{"compound": "Ba2Pd6ZnAs", "space_group": "No. 12", "method": "r²SCAN", "principal EFG component Vzz at the Ba site [×10²¹ V/m²]": 2.14, "EFG asymmetry parameter η at the Ba site": 0.67, "abs(CQ) for Ba [MHz]": 12.2, "frequency of the uppermost Ba NQR line [MHz]": 6.56, "principal EFG component Vzz at the Zn site [×10²¹ V/m²]": -11.7, "EFG asymmetry parameter η at the Zn site": 0.22}
{"compound": "YScIn6", "space_group": "No. 123", "method": "PET-MAD-S 1.6 (machine-learned potential)", "lowest zone-center optical phonon frequency (negative if imaginary) [cm-1]": 62.82}
{"compound": "Ba2Y(CO3)2F3", "space_group": "Pbcn", "system": "Zr on Y's site", "method": "r2SCAN with HSE06 band edges", "(0/1+) thermodynamic transition level above the valence band edge [eV]": 5.31, "donor ionization energy (0/1+) [eV]": 2.05, "acceptor ionization energy (1-/0) [eV]": 5.87, "(1-/0) thermodynamic transition level below the conduction band edge [eV]": 1.49, "(3-/1-) thermodynamic transition level above the valence band edge [eV]": 6.19, "(3-/1-) thermodynamic transition level below the conduction band edge [eV]": 1.17}
{"compound": "Al3BC", "space_group": "P63/mmc", "method": "GW (G0W0@r2SCAN)", "theoretical band gap [eV]": 1.1}
{"compound": "K2NbI2Br4", "space_group": "No. 12", "method": "r2SCAN+rVV10", "n(K 3p) per atom summed over filled states": 6.0, "occupied K 3p band centre relative to the VBM [eV]": -13.88, "n(Nb 4d) per atom summed over filled states": 3.7, "n(I 5p) per atom summed over filled states": 5.4, "occupied I 5p band centre relative to the VBM [eV]": -2.27, "n(Br 4p) per atom summed over filled states": 5.4}
{"compound": "C6H12PN3", "space_group": "R3m", "method": "r2SCAN+rVV10", "ab-plane effective electron mass [mₑ]": 0.89, "electron mass parallel to the c-axis [mₑ]": 0.81}
{"compound": "cubic K3Sb", "system": "H at an interstitial site, in the growth that favours it most", "method": "r2SCAN+rVV10 with HSE06 band edges", "charge-state +1 formation energy (EF at the VB maximum) [eV]": 0.32, "charge-state -1 formation energy (EF at the VB maximum) [eV]": 2.34}
{"compound": "LaRh2Ga2", "space_group": "No. 139", "method": "r²SCAN", "stiffness coefficient c11 [GPa]": 171, "stiffness coefficient c12 [GPa]": 101, "stiffness coefficient c13 [GPa]": 75.2, "stiffness coefficient c33 [GPa]": 149, "stiffness coefficient c44 [GPa]": 45.1, "stiffness coefficient c66 [GPa]": 70.8}
{"compound": "CuBe2GaTe4", "space_group": "No. 121", "system": "temperature: 300, mass of: Be, mass: 65.4", "method": "Boltzmann equation in r2SCAN, with Be's mass set to 65.4", "r2SCAN Boltzmann-transport lattice thermal conductivity κ_lat at 300 K, averaged over x, y and z, with the mass of one element artificially changed [W/m·K]": 15.99, "largest principal value of the r2SCAN BTE lattice thermal conductivity tensor at 300 K with the mass of one element artificially altered [W/m·K]": 16.71, "smallest principal component of the lattice thermal conductivity tensor at 300 K from the Boltzmann transport equation with r²SCAN and a modified mass for one element [W/m·K]": 14.55, "κ_lat anisotropy ratio (max/min) at 300 K from the r2SCAN phonon BTE with mass substitution on a single element": 1.15, "mean phonon thermal conductivity of the isotopically pure crystal at 300 K from the Boltzmann transport equation in r2SCAN, with the mass of one element altered [W/m·K]": 16.53, "r²SCAN BTE mode-averaged phonon linewidth normalized by frequency at 300 K with mass substitution on one element [%]": 0.60}
{"compound": "Mn3Al2B2", "space_group": "Cmmm", "method": "revTPSS", "atomic volume [Å3/atom]": 10}
{"compound": "Pb2Bi2NiTi3O12", "space_group": "No. 1", "method": "r2SCAN+U", "AFM ordering temperature (TN) [K]": 1.0, "TMF [K]": 6.4, "Curie–Weiss θ [K]": -6.4, "energy width of the spin-wave spectrum [meV]": 1.7, "maximum spin wave speed c_max [km/s]": 1.5}
{"compound": "CsYZnCl6", "space_group": "No. 149", "method": "r2SCAN+rVV10", "m* of holes parallel to the (001) plane [mₑ]": 7.5, "c-axis hole mass mh,c [mₑ]": 16}
{"compound": "WSi3 on amorphous ZrO2", "method": "r2SCAN with HSE06 band edges", "remark": "a learned potential made the glass; doubtful", "p-type Schottky barrier height [eV]": 3.97}
{"compound": "CoIn8", "space_group": "No. 125", "method": "r²SCAN", "theoretical band gap [eV]": 0.0}
{"compound": "Ti4Mo2C3As3", "space_group": "No. 15", "method": "r²SCAN", "principal EFG component Vzz at the Mo site [×10²¹ V/m²]": 1.72, "EFG asymmetry parameter η at the Mo site": 0.93, "abs(CQ) for Mo [MHz]": 0.915, "frequency of the uppermost Mo NQR line [MHz]": 0.245}
{"compound": "monoclinic InTaO4", "system": "In 3d5/2 level", "method": "HSE06", "core-level binding energy referenced to the VBM [eV]": 439.10}